DFT results

La2Ir3Sb4 [Pnma], (101) surface, ending in half a plane of Ir over Sb, La, La, Ir, 2 Sb, Sb, 2 Ir, Sb, Sb, 2 Ir, Sb, 2 Sb, Ir, La, La, La, Sb, LaSb, 2 Ir and Sb by DFT (r2SCAN) → work function 4.08 eV
orthorhombic CsKPt<sub>2</sub>O<sub>4</sub> [Amm2], (010)-oriented surface, thickness t = 10.2 Å by DFT-PBEsol → density of states within about 0.2 eV of the Fermi level 0.527 states/eV per atom
orthorhombic V<sub>5</sub>CrRu<sub>6</sub> [Cmmm] by DFT (r2SCAN) → states at the Fermi level 0.83 per eV per atom
cubic Zr<sub>3</sub>NbN<sub>4</sub> [Pm-3m] by DFT (r2SCAN) → shear modulus 154 GPa, Young's modulus 389 GPa